First-principles data

DFT (r2SCAN) predicts that orthorhombic titanium tin oxide (Ti7Sn3O20) (space group Cmmm, #65) has a ρ_calc of 5.13 g/cm^3. vdW-DF3-opt2 predicts that tetragonal CaSbS2F (space group P4/nmm, #129) has a ρ_calc of 4.01 g/cm^3, an E_hull (compound itself excluded from the hull) of 13 meV atom⁻¹ and a density of states at the Fermi level of 0.01 per eV per atom. DFT (r2SCAN) predicts that neodymium hafnate pyrochlore has a ρ_calc of 8.30 g/cm^3 and an E_hull (compound itself excluded from the hull) of -67 meV atom⁻¹. In experiments on Nd2Hf2O7 (Fd-3m), the density is 8.38 g/cm³. r²SCAN+rVV10 gives Hf0.51Ti0.39Zr0.1O2 glass (remark: a learned potential made the glass) a volumetric mass density of 6.919 g/cm^3, a Young's modulus of elasticity of 125.722 GPa, an average cation coordination number of 6.075, a mean bond length ⟨d⟩ of 2.049 Å and a formation energy per atom (E_form) of -3.548 eV per atom. r²SCAN+rVV10 gives amorphous Si71Sr29 oxynitride with 52% N (remark: a learned potential made the glass) a volumetric mass density of 3.332 g/cm^3, a Young's modulus of elasticity of 99.354 GPa, an average cation coordination number of 4.769, a mean bond length ⟨d⟩ of 2.092 Å and a formation energy per atom (E_form) of -2.083 eV per atom. a learned potential gives Ge0.14As0.07Se0.182S0.608 glass a volumetric mass density of 2.763 g/cm^3, an atomic number density of 33.776 atoms/nm³ and a ⟨r⟩ of 2.353. r²SCAN+rVV10 gives PbLa2Br2 (space group P-3m1) a ρ_calc of 6.08 g/cm^3, an E_hull (compound itself excluded from the hull) of 9 meV atom⁻¹ and a cohesive energy per atom of 4.50 eV per atom. DFT (r2SCAN) gives K2NiZn6 (space group P321) a ρ_calc of 3.76 g/cm^3, a cohesive energy per atom of 1.76 eV per atom and a density of states at the Fermi level of 0.408 per eV per atom. r²SCAN+rVV10 gives amorphous Hf42Si34Al24 oxide (remark: a learned potential made the glass) a density d of 5.51 g/cm^3. DFT (r2SCAN) gives Fe0.62Mo0.07Si0.1B0.21 glass (remark: a learned potential made the glass) a volumetric mass density of 7.184 g/cm^3, a ⟨CN⟩ of 11.965, a mean bond length ⟨d⟩ of 2.481 Å and a formation energy per atom (E_form) of -0.030 eV per atom. DFT (r2SCAN) gives trigonal PGaSO6 (space group P312, #149) a ρ_calc of 4.427 g/cm^3, a mean nearest-neighbor separation of 1.764 Å, a unit-cell parameter a of 4.765 Å, a c-axis length of 4.365 Å and a P-site bond length averaged over the 6 nearest neighbours of 2.114 Å. DFT (r2SCAN) gives TiPtCu2 (space group P21/m) a ρ_calc of 11.13 g/cm^3, an E_hull (compound itself excluded from the hull) of 70 meV atom⁻¹, a cohesive energy per atom of 4.98 eV per atom and a density of states at the Fermi level of 0.77 per eV per atom. DFT (r2SCAN) gives tetragonal BaLa2W6Si6C3 (space group P4/mmm, #123) a ρ_calc of 9.46 g/cm^3, an E_hull (compound itself excluded from the hull) of 53 meV atom⁻¹, a cohesive energy per atom of 6.36 eV per atom and a density of states at the Fermi level of 0.35 per eV per atom. DFT (r2SCAN) gives tetragonal Cu2CoGeTe4 (space group I-42m, #121) (remark: not the ground state) a ρ_calc of 6.023 g/cm^3, a mean nearest-neighbor separation of 2.565 Å, a unit-cell parameter a of 5.973 Å, a c-axis length of 11.89 Å and a Co-site bond length averaged over the 4 nearest neighbours of 2.575 Å. As measured, Cu2CoGeTe4 (orthorhombic) has a density of 6.09 g/cm³ (X-ray density). DFT (r2SCAN) predicts that NaPb7 (space group Fm-3m) has a ρ_calc of 10.09 g/cm^3, an E_hull (compound itself excluded from the hull) of 0 meV atom⁻¹, a cohesive energy per atom of 2.68 eV per atom and a density of states at the Fermi level of 0.43 per eV per atom. DFT (r2SCAN) gives rhombohedral Ca-Cu-Al compound CaCu2Al (space group R-3m, #166) a ρ_calc of 4.19 g/cm^3, an E_hull (compound itself excluded from the hull) of -9 meV atom⁻¹, a cohesive energy per atom of 3.65 eV per atom and a density of states at the Fermi level of 0.39 per eV per atom. r²SCAN+rVV10 predicts that β-AgI (space group P63mc) has a ρ_calc of 5.60 g/cm^3, an E_hull (compound itself excluded from the hull) of 20 meV atom⁻¹ and a cohesive energy per atom of 2.54 eV per atom. As measured, it has a density of 5.69 g/cm³ (iodargyrite). As measured, AgI (phase not stated) has a cohesive energy of 108 kcal/mol, or 2.34 eV per atom. DFT (r2SCAN) gives hexagonal In-Cu compound InCu (space group P63/mmc, #194) a ρ_calc of 7.964 g/cm^3, a mean nearest-neighbor separation of 2.585 Å, a unit-cell parameter a of 4.176 Å, a c-axis length of 4.925 Å and an average distance from In to its 6 nearest neighbors of 2.707 Å. hybrid DFT (HSE06) gives triclinic In3Ga3TeSe5Cl6 (space group P-1, #2) a ρ_calc of 3.87 g/cm^3 and an E_hull (compound itself excluded from the hull) of 22 meV atom⁻¹. r²SCAN+U predicts that Sr2CrRuO6 (space group C2/m) has a ρ_calc of 5.99 g/cm^3. DFT (r2SCAN) predicts that cuprite (cuprous oxide) has a ρ_calc of 6.20 g/cm^3 and a cohesive energy per atom of 4.02 eV per atom. Experimentally, it has a density of 6 g/cm³ (293 to 298 K) and a cohesive energy of 3.8 eV per atom (heat of atomization of crystalline solid). r²SCAN+rVV10 predicts that tetragonal YSbTe4 (space group P4/nmm, #129) has a ρ_calc of 6.66 g/cm^3, an E_hull (compound itself excluded from the hull) of 58 meV atom⁻¹, a cohesive energy per atom of 3.55 eV per atom and a density of states at the Fermi level of 0.27 per eV per atom. DFT (r2SCAN) predicts that orthorhombic Cs3WO3N (space group P212121, #19) has a ρ_calc of 5.38 g/cm^3, an E_hull (compound itself excluded from the hull) of -64 meV atom⁻¹ and a cohesive energy per atom of 4.70 eV per atom. DFT (r2SCAN) gives orthorhombic magnesium vanadium nitride (Mg2VN3) (space group Cmc21, #36) a ρ_calc of 3.27 g/cm^3, an E_hull (compound itself excluded from the hull) of -113 meV atom⁻¹ and a cohesive energy per atom of 4.90 eV per atom.